Simulation summary

When AgInS2 (phase not stated) is measured, the band gap is 1.9 eV. GW (G0W0 from HSE06) predicts that AgInS2 (C2/m) has a calculated electronic band gap of 2.44 eV.
r²SCAN+rVV10 predicts that a self-trapped electron polaron in orthorhombic CuHgSeBr (Pmma) (remark: no self-trapped carrier was found) has an E$_{trap}$ of 0.00 eV.